DFT results

1. Ca2SnSe4 (Pnma, orthorhombic): r2SCAN+rVV10 second-order elastic constant C11 47.1 GPa, second-order elastic constant C12 28.5 GPa, second-order elastic constant C13 26.5 GPa, second-order elastic constant C22 52.4 GPa, second-order elastic constant C23 28.0 GPa, second-order elastic constant C33 78.0 GPa
2. CaMn2Bi2 (P2_1/m, monoclinic): r2SCAN second-order elastic constant C46 -11.8 GPa
3. K2CoCl4 (P2_1/c, monoclinic): r2SCAN+U+rVV10 second-order elastic constant C11 23.0 GPa, second-order elastic constant C12 16.2 GPa, second-order elastic constant C13 11.5 GPa, second-order elastic constant C22 38.0 GPa, second-order elastic constant C23 15.5 GPa, second-order elastic constant C33 32.2 GPa
4. Sc2Ni2Ga3 (C2/m, monoclinic): r2SCAN second-order elastic constant C44 99.6 GPa, second-order elastic constant C55 67.6 GPa, second-order elastic constant C66 50.3 GPa, second-order elastic constant C15 3.5 GPa, second-order elastic constant C25 -11.2 GPa, second-order elastic constant C35 29.9 GPa
5. TiP4 (C2/c, monoclinic): r2SCAN second-order elastic constant C44 29.9 GPa, second-order elastic constant C55 58.6 GPa, second-order elastic constant C66 108 GPa, second-order elastic constant C15 19.4 GPa, second-order elastic constant C25 -3.2 GPa, second-order elastic constant C35 27.9 GPa
6. Ru3RhGa4 (Pmmm): r2SCAN second-order elastic constant C44 81.8 GPa, second-order elastic constant C55 115 GPa, second-order elastic constant C66 115 GPa
7. LaAg4Al2 (I4/mmm, tetragonal): r2SCAN second-order elastic constant C11 149 GPa, second-order elastic constant C12 80.0 GPa, second-order elastic constant C13 50.5 GPa, second-order elastic constant C33 182 GPa, second-order elastic constant C44 30.3 GPa, second-order elastic constant C66 19.2 GPa
8. ordered Ba0.75Sr0.25Ag (Pm, monoclinic): r2SCAN second-order elastic constant C11 33.3 GPa, second-order elastic constant C12 19.2 GPa, second-order elastic constant C13 15.8 GPa, second-order elastic constant C22 43.5 GPa, second-order elastic constant C23 20.7 GPa, second-order elastic constant C33 38.5 GPa
9. La3AgSnSe7 (P6_3, hexagonal): r2SCAN+rVV10 second-order elastic constant C11 93.3 GPa, second-order elastic constant C12 30.9 GPa, second-order elastic constant C13 42.4 GPa, second-order elastic constant C33 81.8 GPa, second-order elastic constant C44 29.5 GPa
10. LaFeAl (C2/m): r2SCAN second-order elastic constant C44 41.7 GPa, second-order elastic constant C55 23.5 GPa, second-order elastic constant C66 53.5 GPa, second-order elastic constant C15 16.2 GPa, second-order elastic constant C25 4.7 GPa, second-order elastic constant C35 -15.6 GPa
11. CsSb2Se4 (P-1, triclinic): r2SCAN+rVV10 second-order elastic constant C11 30.3 GPa, second-order elastic constant C12 12.8 GPa, second-order elastic constant C13 15.0 GPa, second-order elastic constant C22 51.8 GPa, second-order elastic constant C23 17.8 GPa, second-order elastic constant C33 37.1 GPa
12. ordered Mg0.5Zn0.5O (Pmc2_1, orthorhombic): r2SCAN second-order elastic constant C11 209 GPa, second-order elastic constant C12 115 GPa, second-order elastic constant C13 103 GPa, second-order elastic constant C22 201 GPa, second-order elastic constant C23 102 GPa, second-order elastic constant C33 186 GPa